TiNbAu (P4/nmm), under 4 GPa
functional: DFT-HSE06
frequency of the lowest Γ-point optical mode (negative values denote imaginary frequencies): 90.20 1/cm

InAu2AsSe4 (P1)
functional: DFT-r2SCAN
frequency of the lowest Γ-point optical mode (negative values denote imaginary frequencies): 28.15 1/cm
mean high-frequency relative permittivity: 8.004
static refractive index n(0) averaged over directions: 2.829

Ta2O5 (C2/m)
functional: PET-OMAD-S (machine-learned potential)
frequency of the lowest Γ-point optical mode (negative values denote imaginary frequencies): 82.33 1/cm

ScPd2In2 (P-3m1)
functional: PET-OMAD-S (machine-learned potential)
frequency of the lowest Γ-point optical mode (negative values denote imaginary frequencies): 97.53 1/cm

La2Ge2Se (R-3m), under 6 GPa
functional: DFT-PBEsol
frequency of the lowest Γ-point optical mode (negative values denote imaginary frequencies): 110.8 1/cm

RbCs2As (Fm-3m)
functional: DFT-r2SCAN
frequency of the lowest Γ-point optical mode (negative values denote imaginary frequencies): 45.88 1/cm

AlB3P2As2 (Cmm2)
functional: DFT-r2SCAN
frequency of the lowest Γ-point optical mode (negative values denote imaginary frequencies): 158.0 1/cm

Ca2AgSi (Fm-3m)
functional: DFT (LDA)
frequency of the lowest Γ-point optical mode (negative values denote imaginary frequencies): 82.54 1/cm

Cd5S2Se3 (R3m), under biaxial strain of +1% in the (0001) plane, other dimensions fixed
functional: DFT-PBEsol
frequency of the lowest Γ-point optical mode (negative values denote imaginary frequencies): 25.74 1/cm

Fe2CuAl3 (P4/mmm), uniaxially strained by -1.5% along [110]
functional: DFT-r2SCAN
frequency of the lowest Γ-point optical mode (negative values denote imaginary frequencies): 151.8 1/cm

MgRh2NiC (P4/mmm), -2.4% biaxial strain in the (110) plane, other dimensions held
functional: DFT-r2SCAN
frequency of the lowest Γ-point optical mode (negative values denote imaginary frequencies): 67.90 1/cm

ZnZrIrNi (F-43m)
functional: DFT-PBEsol
frequency of the lowest Γ-point optical mode (negative values denote imaginary frequencies): 135.2 1/cm

Ba2Au4ZnGaIn2 (C222), biaxially strained by +1% in the (001) plane
functional: DFT-r2SCAN
frequency of the lowest Γ-point optical mode (negative values denote imaginary frequencies): 23.06 1/cm

Mg2TiPb (P4/mmm)
functional: DFT-PBEsol
frequency of the lowest Γ-point optical mode (negative values denote imaginary frequencies): 137.5 1/cm

BeCN2 (I-4m2), uniaxially strained by -2% along [001]
functional: PET-OMat-S (machine-learned potential)
frequency of the lowest Γ-point optical mode (negative values denote imaginary frequencies): 362.2 1/cm

SiGe9 (I-4m2)
functional: DFT-PBEsol
frequency of the lowest Γ-point optical mode (negative values denote imaginary frequencies): 61.06 1/cm